{"compound": "KI3Cl2", "space_group": "P2/c", "method": "r2SCAN+rVV10", "magnetic moment [μB/formula unit]": 0.00}
{"compound": "monoclinic Ga2Ti7O6", "space_group": "C2/m", "method": "DFT-r2SCAN", "magnetic moment [μB/formula unit]": 0.00}
{"compound": "rhombohedral GeCl2", "space_group": "R-3", "method": "r2SCAN+rVV10", "net moment per formula unit [μB]": 0.00}
{"compound": "tetragonal ThCo2Ge2", "space_group": "P4/nmm", "method": "DFT-PBEsol", "total spin moment [μB per formula unit]": 0.21}